First-principles data

| formula | symmetry | method | remark | result |
|---|---|---|---|---|
| Li2Ni6O7 | #166 | r2SCAN+U+rVV10 | - | cell volume V (hexagonal axes) 394.2 Å³; number of formula units Z 3; volume per atom 8.760 Å³ |
| PdAu2In | #216 | r²SCAN | - | cell volume V 280.4 Å³; number of formula units Z 4; volume per atom 17.52 Å³ |
| Tl2RhF6 | P-3m1 | r²SCAN | - | cell volume V 144.7 Å³; number of atoms in the cell 9 |
| Mn2FeGe3 | Cmmm | HSE | doubtful | cell volume V (12 atoms) 206.9 Å³; volume per atom 17.24 Å³ |
| GeS2 | #72 | rev-vdW-DF2 | - | cell volume V (Z = 4) 310.4 Å³; volume per atom 25.87 Å³ |
| Rh4Bi4SeS3 | #146 | HSE | - | cell volume V (hexagonal axes) 708.2 Å³; number of formula units Z 3 |
| Pb3S2Te | P-3m1 | r²SCAN | - | cell volume V (6 atoms) 175.2 Å³ |
| BaYMn2O5 | #129 | r2SCAN+U | - | cell volume V (18 atoms) 235.6 Å³ |
| Mo3RuCN | #5 | PET-OMat-S (machine-learned potential) | - | cell volume V (12 atoms) 145.8 Å³ |
| CaMnFeNbN4 | #113 | r²SCAN | - | cell volume V 190.6 Å³; number of atoms in the cell 16 |
| KAgF3 | #140 | SevenNet-0 (machine-learned potential) | - | cell volume V 337.9 Å³; number of formula units Z 4 |
| WMoSe2Te2 | #156 | optB88-vdW | - | cell volume V 146.5 Å³; number of formula units Z 1 |